First-principles data

| Crystal | Space group | Functional | Remark | Result | measured |
|---|---|---|---|---|---|
| Zr20Si13 | P2/m | r²SCAN | - | formation energy relative to the convex hull 58 meV per atom; cohesion energy 6.15 eV per atom; density of states at the Fermi energy 0.46 per eV per atom; band-structure Sommerfeld coefficient γ_band 36.0 mJ/(mol K²); mass per unit volume 5.76 g/cc | - |
| V2GaN | R-3m | PBEsol+DMFT | - | Sommerfeld constant 11.252 mJ/(mol K²) | - |
| Sm2BiO2 | I4/mmm | r²SCAN | 4f levels left out | density of states at the Fermi energy 0.13 per eV per atom; band-structure Sommerfeld coefficient γ_band 1.55 mJ/(mol K²); mass per unit volume 8.37 g/cc; DOS(E_F) (with SOC) 0.11 per eV per atom | - |
| LaZr2Ni9 | R-3m | r²SCAN | - | formation energy relative to the convex hull 38 meV per atom; cohesion energy 5.11 eV per atom; density of states at the Fermi energy 0.80 per eV per atom; band-structure Sommerfeld coefficient γ_band 22.7 mJ/(mol K²); mass per unit volume 8.57 g/cc | - |
| TiSiO4 | Cmmm | PBEsol | - | directionally averaged linear coefficient of thermal expansion (CTE) at 300 K 5.639 ×10⁻⁶ K⁻¹; Grüneisen γ(300 K) 1.401; constant-pressure heat capacity at 300 K 101.16 J/(mol K); entropy at 298.15 K 75.72 J/(mol K) | - |
| ZrNi3P2 | C2/m | PBEsol+DMFT at 600 K with a fixed double counting | - | magnetic-ion share of the DMFT DOS at the gap edge where that share is smaller (0 if gapless or if a wide band sets the gap) 0.00 %; electronic heat capacity coefficient by DMFT 8.10 mJ/(mol K²) | - |
| Hf4PdZn | Cmmm | r²SCAN | - | formation energy relative to the convex hull 0.0 meV per atom; cohesion energy 5.53 eV per atom; density of states at the Fermi energy 0.38 per eV per atom; band-structure Sommerfeld coefficient γ_band 5.40 mJ/(mol K²); mass per unit volume 12.61 g/cc; energy of formation including the spin-orbit interaction -0.366 eV per atom | - |
| TmRhSn | P-62m | r²SCAN | 4f levels left out | formation energy relative to the convex hull 0.0 meV per atom; density of states at the Fermi energy 0.53 per eV per atom; band-structure Sommerfeld coefficient γ_band 3.75 mJ/(mol K²); mass per unit volume 10.69 g/cc; energy of formation including the spin-orbit interaction -0.975 eV per atom | - |
| Ge3Te4 | C2/m | r2SCAN+rVV10 | - | formation energy relative to the convex hull 65 meV per atom; cohesion energy 3.16 eV per atom; density of states at the Fermi energy 0.35 per eV per atom; band-structure Sommerfeld coefficient γ_band 5.74 mJ/(mol K²); mass per unit volume 6.26 g/cc; energy of formation including the spin-orbit interaction 0.007 eV per atom | - |
| Ag2SnF7 | C2/c | r²SCAN | - | molar heat capacity at constant volume at 50 K 60 J/(mol K); molar heat capacity at constant volume at 100 K 121 J/(mol K); molar heat capacity at constant volume at 200 K 189 J/(mol K); molar heat capacity at constant volume at 298 K 217 J/(mol K); molar heat capacity at constant volume at 600 K 240 J/(mol K); molar heat capacity at constant volume at 1000 K 246 J/(mol K) | - |
| ZnSiAsP | I2_12_12_1 | r²SCAN | - | molar heat capacity at constant volume at 50 K 19.2 J/(mol K); molar heat capacity at constant volume at 100 K 44.8 J/(mol K); molar heat capacity at constant volume at 200 K 74.8 J/(mol K); molar heat capacity at constant volume at 298 K 86.4 J/(mol K); molar heat capacity at constant volume at 600 K 96.0 J/(mol K); molar heat capacity at constant volume at 1000 K 98.4 J/(mol K) | - |
| Ag2ZnSiS4 | Pc | r²SCAN | - | mean atomic volume V_at (T = 300 K) 21.07 Å³/atom; mass density at 300 K 4.31 g/cc; static-lattice bulk modulus 67 GPa; bulk modulus K at T = 0 K 65 GPa; bulk modulus K at T = 300 K 64 GPa; constant-pressure heat capacity at 300 K 179.2 J/(mol K) | density = 4.366 g/cm³ (monoclinic, calculated from X-ray cell) |